Simulation summary

According to r2SCAN, GaNiRh2 [Fm-3m] has an average net Bader charge per Rh atom of -0.46 e, an average net Bader charge per Ni atom of 0.29 e and an average net Bader charge per Ga atom of 0.63 e.
According to r2SCAN, ScTbGe [I4/mmm] has an average net Bader charge per Tb atom of 1.37 e and an average net Bader charge per Ge atom of -2.31 e.
According to r2SCAN, AlNi9V2 [P4/mmm] has an average net Bader charge per V atom of 1.16 e, an average net Bader charge per Ni atom of -0.48 e and an average net Bader charge per Al atom of 2.00 e.
According to r2SCAN, Cd2PtNa [Fm-3m] has an average net Bader charge per Na atom of 0.79 e, an average net Bader charge per Pt atom of -1.19 e and an average net Bader charge per Cd atom of 0.20 e.
According to r2SCAN, Sn2RhCoTa2 [Pm] has an average net Bader charge per Ta atom of 1.28 e, an average net Bader charge per Co atom of -1.08 e, an average net Bader charge per Rh atom of -1.52 e and an average net Bader charge per Sn atom of 0.02 e.
According to r2SCAN, ThNaKF6 [P-3] has an average net Bader charge per K atom of 0.90 e, an average net Bader charge per Na atom of 0.91 e, an average net Bader charge per Th atom of 3.03 e and an average net Bader charge per F atom of -0.81 e.
According to r2SCAN+rVV10, C16H16Ag2F6N2O6S4 [P-1] has an average net Bader charge per Ag atom of 0.59 e, an average net Bader charge per C atom of 0.33 e, an average net Bader charge per O atom of -1.39 e, an average net Bader charge per N atom of -1.29 e, an average net Bader charge per H atom of 0.08 e and an average net Bader charge per S atom of 1.79 e.
At the r2SCAN+rVV10 level, Pd3RhSe8 [R-3m] shows an average net Bader charge per Pd atom of 0.30 e, an average net Bader charge per Rh atom of 0.34 e and an average net Bader charge per Se atom of -0.16 e.
At the r2SCAN level, Rh3Ca2Si [P6_3/mmc] shows an average net Bader charge per Ca atom of 1.29 e, an average net Bader charge per Rh atom of -0.98 e and an average net Bader charge per Si atom of 0.35 e.
According to r2SCAN, Bi2Pd4Ba [I4/mcm] has an average net Bader charge per Ba atom of 1.28 e, an average net Bader charge per Pd atom of -0.42 e and an average net Bader charge per Bi atom of 0.19 e.
At the r2SCAN+rVV10 level, C2H8N4O4Se [P-1] shows an average net Bader charge per C atom of 1.92 e, an average net Bader charge per H atom of 0.53 e, an average net Bader charge per O atom of -1.19 e, an average net Bader charge per N atom of -1.33 e and an average net Bader charge per Se atom of 2.04 e.
According to r2SCAN, Pd4CoFe [C2/m] has an average net Bader charge per Fe atom of 0.78 e, an average net Bader charge per Co atom of 0.47 e and an average net Bader charge per Pd atom of -0.31 e.
According to r2SCAN, PbSeO3 [P2_1/c] has an average net Bader charge per Pb atom of 1.49 e, an average net Bader charge per Se atom of 2.00 e and an average net Bader charge per O atom of -1.16 e.
At the r2SCAN level, Ga2Ni9Mo [P4/mmm] shows an average net Bader charge per Mo atom of 0.80 e, an average net Bader charge per Ni atom of -0.19 e and an average net Bader charge per Ga atom of 0.44 e.
At the r2SCAN level, Zn6Mg5Sr3 [Immm] shows an average net Bader charge per Sr atom of 1.26 e, an average net Bader charge per Mg atom of 0.87 e and an average net Bader charge per Zn atom of -1.36 e.
According to r2SCAN+rVV10, SnNa2GeSe4 [Pmn2_1] has an average net Bader charge per Na atom of 0.85 e, an average net Bader charge per Sn atom of 0.90 e, an average net Bader charge per Ge atom of 1.04 e and an average net Bader charge per Se atom of -0.91 e.
According to r2SCAN+rVV10, CsRbWS4 [P21/m] has an average net Bader charge per Cs atom of 0.84 e, an average net Bader charge per Rb atom of 0.83 e, an average net Bader charge per W atom of 1.82 e and an average net Bader charge per S atom of -0.87 e.
According to r2SCAN, Ru5NiNb4 [C2/m] has an average net Bader charge per Nb atom of 1.24 e, an average net Bader charge per Ni atom of -0.49 e and an average net Bader charge per Ru atom of -0.90 e.
At the r2SCAN level, Na2HfP2O8 [P-3] shows an average net Bader charge per Na atom of 0.91 e, an average net Bader charge per Hf atom of 2.84 e, an average net Bader charge per P atom of 3.88 e and an average net Bader charge per O atom of -1.55 e.
According to r2SCAN, Cs3OsH7 [Fmm2] has an average net Bader charge per Cs atom of 0.79 e, an average net Bader charge per Os atom of 0.49 e and an average net Bader charge per H atom of -0.41 e.
At the r2SCAN level, Ni5ScGe2 [Immm] shows an average net Bader charge per Sc atom of 1.63 e, an average net Bader charge per Ni atom of -0.24 e and an average net Bader charge per Ge atom of -0.21 e.
According to r2SCAN+rVV10, Al2CuTe3I [Cm] has an average net Bader charge per Cu atom of 0.25 e, an average net Bader charge per Al atom of 2.00 e, an average net Bader charge per Te atom of -1.20 e and an average net Bader charge per I atom of -0.66 e.
At the r2SCAN level, Cu2Y3 [Cmmm] shows an average net Bader charge per Y atom of 0.99 e and an average net Bader charge per Cu atom of -1.49 e.
At the r2SCAN+rVV10 level, AuSrBa [P3m1] shows an average net Bader charge per Ba atom of 0.93 e, an average net Bader charge per Sr atom of 0.87 e and an average net Bader charge per Au atom of -1.80 e.